K<sub>4</sub>Si<sub>23</sub> (Pm-3n)
functional: r2SCANh
cell volume: 1086 Å³
number of atoms in the cell: 54
volume per atom: 20.11 Å³